Simulation summary

GGA-PBEsol predicts that Cu6Ga (R-3m) has a unit-cell volume (hexagonal axes) of 246.8 Å³, a number of formula units Z of 3 and a volume per atom of 11.75 Å³.

PBE+D3 gives ScNi (Pm-3m) a unit-cell volume (2 atoms) of 30.50 Å³ and a volume per atom of 15.25 Å³.

r²SCAN gives LaZn3Ge2 (C2/m) a unit-cell volume (Z = 4) of 461.0 Å³.

HSE gives ScAuAg2 (P4mm) a unit-cell volume (4 atoms) of 74.64 Å³ and a volume per atom of 18.66 Å³.

r²SCAN gives CoPtO2 (P63/mmc) a unit-cell volume (8 atoms) of 81.76 Å³ and a volume per atom of 10.22 Å³.

r²SCAN predicts that TiReFe4 (F-43m) has a unit-cell volume (Z = 4) of 309.1 Å³ and a volume per atom of 12.88 Å³.

SevenNet-l3i5 (machine-learned potential) gives Sc2NbSi2 (P4/mbm) a unit-cell volume (10 atoms) of 182.7 Å³.

r2SCAN+U predicts that Sr2FeTaO6 (P21/c) has a unit-cell volume (20 atoms) of 250.6 Å³ and a volume per atom of 12.53 Å³.

r²SCAN predicts that ZrTi3 (P63/mmc) has a unit-cell volume of 150.8 Å³ and a number of formula units Z of 2.

GGA-PBEsol predicts that Zr2Ti3O5 (C2/m) has a unit-cell volume (20 atoms) of 231.5 Å³ and a volume per atom of 11.57 Å³.

BEEF-vdW predicts that Y4Sc3 (I4/mmm) has a unit-cell volume (Z = 2) of 403.5 Å³.

GGA-PBEsol gives Sn6Se3S2 (C2/m) a unit-cell volume of 553.7 Å³ and a number of atoms in the cell of 22.

r²SCAN predicts that Ba2CdBi2 (Cmc21) has a unit-cell volume of 805.5 Å³, a number of formula units Z of 4 and a volume per atom of 40.28 Å³.

PET-OMat-S (machine-learned potential) gives Sc2V2O7 (C2/m) a unit-cell volume of 292.0 Å³ and a number of atoms in the cell of 22.

r²SCAN predicts that ZnSiSb2 (I-42d) has a unit-cell volume of 439.4 Å³ and a number of formula units Z of 4.

SOGGA gives Hg5ZnS2Te4 (P3m1) a unit-cell volume of 358.4 Å³ and a number of atoms in the cell of 12.

rVV10 predicts that TiTaCSe2 (P3m1) has a unit-cell volume (Z = 1) of 86.82 Å³.

r²SCAN predicts that Lu4N2O3 (C2/m) has a unit-cell volume of 260.8 Å³, a number of formula units Z of 2 and a volume per atom of 14.49 Å³.

r2SCAN+U gives Zn2MnO3 (Cm) a unit-cell volume of 295.4 Å³ and a number of atoms in the cell of 24.

r²SCAN predicts that KBiTi2O6 (P4mm) has a unit-cell volume of 127.3 Å³ and a number of formula units Z of 1.

rVV10 predicts that C12H8AgN5O3 (C2) has a unit-cell volume of 626.9 Å³ and a number of atoms in the cell of 58.

MACE-MPA-0 (machine-learned potential) gives 6H-ZnS (P63mc) a unit-cell volume of 242.7 Å³ and a number of formula units Z of 6.

PET-OMat-S (machine-learned potential) predicts that Hf3NiSi4 (Pm) has a unit-cell volume of 130.1 Å³, a number of atoms in the cell of 8 and a volume per atom of 16.27 Å³.

PBE0 predicts that BiZr15O32 (P1) has a unit-cell volume of 568.8 Å³ and a number of formula units Z of 1.

r²SCAN gives SrIn2ZrN4 (P3m1) a unit-cell volume (80 atoms) of 1206 Å³.

r²SCAN predicts that ScMnC2 (Amm2) has a unit-cell volume of 88.48 Å³, a number of atoms in the cell of 8 and a volume per atom of 11.06 Å³.

r²SCAN gives Zr3Nb2Sn2As (P4/mmm) a unit-cell volume of 169.5 Å³ and a number of atoms in the cell of 8.

r²SCAN predicts that SnGe2SiTe5S3 (P1) has a unit-cell volume (12 atoms) of 388.3 Å³.

GGA-PBEsol gives MgAg2 (Fd-3m) a unit-cell volume of 451.2 Å³, a number of atoms in the cell of 24 and a volume per atom of 18.80 Å³.

PET-OMat-S (machine-learned potential) predicts that CoAl5 (P-3m1) has a unit-cell volume of 90.16 Å³, a number of atoms in the cell of 6 and a volume per atom of 15.03 Å³.

GGA-PBEsol predicts that La4Bi3Te (I4/mmm) has a unit-cell volume of 553.8 Å³ and a number of formula units Z of 2.

HSE gives KZrSe2 (R-3m) a unit-cell volume (hexagonal axes, 12 atoms) of 302.9 Å³.